DFT results

| Compound | Space group | experiment | Functional | Result |
|---|---|---|---|---|
| Ba2ScHO3 | I4mm, no. 107 | - | r²SCAN shifted to the HSE06 gap | refractive index at long wavelengths 1.97; electronic permittivity 3.88; refractive index at 589 nm 2.01; birefringence at long wavelengths 0.026; birefringence at 589 nm 0.028; Abbe number 31 |
| Sr2TbCu2GaO7 | Ima2, no. 46 | - | r²SCAN shifted to the HSE06 gap | refractive index at long wavelengths 2.11; electronic permittivity 4.45; refractive index at 589 nm 2.23; birefringence at long wavelengths 0.314; birefringence at 589 nm 0.440; Abbe number 9.9 |
| Mg3SbN | Pm-3m | - | r²SCAN shifted to the HSE06 gap | refractive index at long wavelengths 3.18; electronic permittivity 10.1; refractive index at 589 nm 3.64; onset of direct absorption at 1 per μm 1.58 eV; calculated onset above band gap 0.16 eV; onset of direct absorption at 10 per μm 2.47 eV |
| KOH·4H2O | P21/c, no. 14 | - | r²SCAN+rVV10 shifted to the HSE06 gap | refractive index at long wavelengths 1.45; electronic permittivity 2.11; refractive index at 589 nm 1.46; birefringence at long wavelengths 0.025; birefringence at 589 nm 0.026; Abbe number 79 |
| Li6AsS5At | P1, no. 1 | - | r²SCAN shifted to the HSE06 gap | refractive index at long wavelengths 2.06; electronic permittivity 4.23; refractive index at 589 nm 2.14; birefringence at long wavelengths 0.016; birefringence at 589 nm 0.019; onset of direct absorption at 1 per μm 3.36 eV |
| K2O2 | Immm, no. 71 | - | r²SCAN shifted to the HSE06 gap | refractive index at long wavelengths 1.56; electronic permittivity 2.43; refractive index at 589 nm 1.58; birefringence at long wavelengths 0.139; birefringence at 589 nm 0.149; Abbe number 37 |
| Cs3Bi2NpS6 | C2/m, no. 12 | - | r²SCAN+rVV10 shifted to the HSE06 gap | refractive index at long wavelengths 2.46; electronic permittivity 6.05; refractive index at 589 nm 2.64; birefringence at long wavelengths 0.139; birefringence at 589 nm 0.184; onset of direct absorption at 1 per μm 2.52 eV |
| Tl3TmY2S6 | C2/m, no. 12 | - | r²SCAN+rVV10 shifted to the HSE06 gap | refractive index at long wavelengths 2.58; electronic permittivity 6.66; refractive index at 589 nm 2.76; birefringence at long wavelengths 0.091; birefringence at 589 nm 0.114; onset of direct absorption at 1 per μm 3.29 eV |
| Pb4MgTiNb2O12 | Pmm2, no. 25 | - | r²SCAN shifted to the HSE06 gap | refractive index at long wavelengths 2.38; electronic permittivity 5.66; refractive index at 589 nm 2.47; birefringence at long wavelengths 0.054; birefringence at 589 nm 0.065; Abbe number 21 |
| Li3SrMnN3 | R-3 | - | r²SCAN shifted to the HSE06 gap | refractive index at long wavelengths 2.37; electronic permittivity 5.61; refractive index at 589 nm 2.55; birefringence at long wavelengths 0.250; birefringence at 589 nm 0.314; onset of direct absorption at 1 per μm 2.69 eV |
| Sr6AlMo3O14 | C2, no. 5 | - | r²SCAN+U shifted to the HSE06 gap | refractive index at long wavelengths 2.48; electronic permittivity 6.14; refractive index at 589 nm 1.89; birefringence at long wavelengths 0.360; birefringence at 589 nm 1.831; onset of direct absorption at 1 per μm 1.37 eV |
| LiYPtSn | F-43m | - | r²SCAN shifted to the HSE06 gap | refractive index at long wavelengths 4.16; electronic permittivity 17.3; refractive index at 589 nm 5.11; onset of direct absorption at 1 per μm 1.63 eV; calculated onset above band gap 0.66 eV; onset of direct absorption at 10 per μm 1.64 eV |
| C9H15GdO12 | Cc, no. 9 | - | r²SCAN+rVV10 shifted to the HSE06 gap | refractive index at long wavelengths 1.76; electronic permittivity 3.10; refractive index at 589 nm 1.80; birefringence at long wavelengths 0.299; birefringence at 589 nm 0.335; Abbe number 26 |
| Am5As2O10Cl | C2/m | - | r²SCAN shifted to the HSE06 gap | refractive index at long wavelengths 2.09; electronic permittivity 4.37; refractive index at 589 nm 2.19; birefringence at long wavelengths 0.078; birefringence at 589 nm 0.129; onset of direct absorption at 1 per μm 2.71 eV |
| C14H8CdN4O4 | P21/c, no. 14 | - | r²SCAN+rVV10 shifted to the HSE06 gap | refractive index at long wavelengths 1.82; electronic permittivity 3.30; refractive index at 589 nm 1.86; birefringence at long wavelengths 0.251; birefringence at 589 nm 0.285; Abbe number 23 |
| LiOH·H2O | C2/m, no. 12 | refractive index = 1.46 (monoclinic, at 589 nm, least principal value, 298 K) | r²SCAN+rVV10 shifted to the HSE06 gap | refractive index at long wavelengths 1.49; electronic permittivity 2.21; refractive index at 589 nm 1.50; birefringence at long wavelengths 0.059; birefringence at 589 nm 0.062; Abbe number 77 |